WSiC2 in R3m was studied in PET-OMAD-S (machine-learned potential), where its cell volume V (hexagonal axes, 12 atoms) equals 137.8 Å³.
Sn<sub>2</sub>Ga<sub>2</sub>Ba in I4/mmm, #139 was studied in DFT (r2SCAN), where its cell volume V equals 269.5 Å³ and its number of atoms in the cell equals 10.
Bi<sub>2</sub>Al<sub>2</sub>Ca in R-3m, #166 was studied in rSCAN, where its cell volume V (hexagonal axes) equals 457.3 Å³, its number of formula units Z equals 3 and its volume per atom equals 30.49 Å³.
CoYSi<sub>2</sub> in Cmcm, #63 was studied in SevenNet-0 (machine-learned potential), where its cell volume V (Z = 4) equals 262.2 Å³.
Within DFT (r2SCAN), Ni<sub>4</sub>PdPt<sub>3</sub> in Pmm2, #25 (remark: doubtful) is found to have a cell volume V (Z = 1) of 105.0 Å³ and a volume per atom of 13.13 Å³.
AlPt<sub>2</sub>Gd in Pnma, #62 was studied in DFT (r2SCAN), where its cell volume V equals 295.5 Å³, its number of formula units Z equals 4 and its volume per atom equals 18.47 Å³.
Within DFT-PBEsol, Mg<sub>2</sub>SSe in P3m1, #156 is found to have a cell volume V of 388.5 Å³, a number of atoms in the cell of 16 and a volume per atom of 24.28 Å³.
Zn<sub>2</sub>STe in P3m1, #156 was studied in Stillinger-Weber (force field), where its cell volume V (12 atoms) equals 290.1 Å³.
Co<sub>4</sub>ZrHfB<sub>4</sub> in P4/mmm, #123 was studied in DFT (r2SCAN), where its cell volume V equals 101.1 Å³ and its number of formula units Z equals 1.
Within r²SCAN+rVV10, Sn<sub>2</sub>Al<sub>2</sub>Na<sub>3</sub>Sb in Cmcm, #63 is found to have a cell volume V of 826.6 Å³ and a number of formula units Z of 4.
Ga<sub>2</sub>AlFe<sub>3</sub>Gd<sub>3</sub> in Amm2, #38 was studied in PET-OMat-S (machine-learned potential), where its cell volume V (Z = 2) equals 342.9 Å³.
Al<sub>2</sub>In<sub>3</sub>P<sub>4</sub>Sb in R3m, #160 was studied in r²SCAN+rVV10, where its cell volume V (hexagonal axes) equals 749.1 Å³ and its number of formula units Z equals 3.
CuZn2InSe4 in I-42m was studied in r²SCAN+rVV10, where its cell volume V (16 atoms) equals 372.8 Å³ and its volume per atom equals 23.30 Å³.
GaBNP in C2/m was studied in r²SCAN+rVV10, where its cell volume V equals 219.6 Å³ and its number of atoms in the cell equals 16.
Within DFT (r2SCAN), AgCu<sub>2</sub>Lu<sub>3</sub>O<sub>6</sub> in C2/m, #12 is found to have a cell volume V (Z = 2) of 356.6 Å³ and a volume per atom of 14.86 Å³.
Mo<sub>5</sub>Nb<sub>3</sub> in Fmmm, #69 was studied in HSEsol, where its cell volume V equals 506.5 Å³ and its number of formula units Z equals 4.
V<sub>2</sub>IrKO<sub>8</sub> in C2/m, #12 was studied in DFT (r2SCAN), where its cell volume V equals 375.6 Å³ and its number of atoms in the cell equals 24.
Within hybrid DFT (HSE06), RbClO<sub>3</sub> in R3m, #160 is found to have a cell volume V (hexagonal axes, Z = 3) of 281.4 Å³.
Sc2TiSb3 in R-3m was studied in DFT-PBE, where its cell volume V (hexagonal axes) equals 440.8 Å³ and its number of formula units Z equals 3.
Within rMS-RPBEl, Al<sub>2</sub>Ag<sub>2</sub>SeS<sub>3</sub> in C2, #5 is found to have a cell volume V of 359.9 Å³ and a number of formula units Z of 2.
Al<sub>2</sub>Cd<sub>3</sub>Sr in P6/mmm, #191 was studied in DFT (r2SCAN), where its cell volume V (Z = 1) equals 141.0 Å³ and its volume per atom equals 23.50 Å³.
In<sub>2</sub>ZnSe<sub>2</sub>S<sub>2</sub> in P-42m, #111 was studied in r²SCAN+rVV10, where its cell volume V equals 354.6 Å³ and its number of formula units Z equals 2.
Within DFT (LDA), Nb<sub>3</sub>Ta<sub>2</sub>C<sub>2</sub>N<sub>3</sub> in Amm2, #38 is found to have a cell volume V (Z = 2) of 214.8 Å³ and a volume per atom of 10.74 Å³.
SiO<sub>2</sub> in Fd-3m, #227 was studied in rigid-ion Morse (force field), where its cell volume V (24 atoms) equals 408.3 Å³.